We ran PW91 on LuBa2Cu3O6 [P4/mmm] and found that its volume of the conventional unit cell is 180.9 Å³ and its number of atoms in the cell is 12.
We ran r2SCAN on trigonal GaAl₃NAs₃ [P3m1] and found that its volume of the conventional unit cell (8 atoms) is 155.4 Å³.
When trigonal Cs₃NaBr₂ [P-3m1] is calculated with r2SCAN+rVV10, the volume of the conventional unit cell (6 atoms) is 340.9 Å³ and the volume per atom is 56.82 Å³.
We ran r2SCAN on orthorhombic ScInN₂ [Pmma] and found that its volume of the conventional unit cell is 112.5 Å³ and its number of formula units Z is 2.
We ran PBEsol on tetragonal Ag₂ClBr [I-42d] and found that its volume of the conventional unit cell is 433.7 Å³ and its number of formula units Z is 4.
When RhBiS [P213] is calculated with PBEsol, the volume of the conventional unit cell is 229.0 Å³, the number of formula units Z is 4 and the volume per atom is 19.09 Å³.
We ran LDA on cubic NiMg [Pm-3m] and found that its volume of the conventional unit cell (2 atoms) is 26.43 Å³ and its volume per atom is 13.22 Å³.
We ran r2SCAN on cubic HfRhCuIn [F-43m] and found that its volume of the conventional unit cell (Z = 4) is 264.0 Å³.
When CoNi2Si3Ge3 [Imm2] is calculated with MACE-MPA-0 (machine-learned potential), the volume of the conventional unit cell (18 atoms) is 260.5 Å³.
When rhombohedral KLi₂LaCl₆ [R3] is calculated with r2SCAN, the volume of the conventional unit cell (hexagonal axes, Z = 3) is 745.0 Å³.
When orthorhombic ScHfAl₂ [Cmmm] is calculated with r2SCAN, the volume of the conventional unit cell is 151.4 Å³, the number of atoms in the cell is 8 and the volume per atom is 18.92 Å³.
We ran r2SCAN+rVV10 on rhombohedral Y₄BS₃ [R-3m] and found that its volume of the conventional unit cell (hexagonal axes) is 497.0 Å³ and its number of atoms in the cell is 24.
When rhombohedral Sc₂MgO₄ [R3m] is calculated with SCAN+rVV10, the volume of the conventional unit cell (hexagonal axes) is 253.5 Å³, the number of atoms in the cell is 21 and the volume per atom is 12.07 Å³.
We ran GFN1-xTB (tight binding) on orthorhombic InAl₃AsP₃ [Pmm2] and found that its volume of the conventional unit cell (8 atoms) is 180.6 Å³.
We ran PET-OMat-S (machine-learned potential) on delafossite CuInO₂ and found that its volume of the conventional unit cell (hexagonal axes, Z = 3) is 170.9 Å³.
When SnSi7 [R3] is calculated with SCAN, the volume of the conventional unit cell (hexagonal axes) is 469.9 Å³ and the number of formula units Z is 3.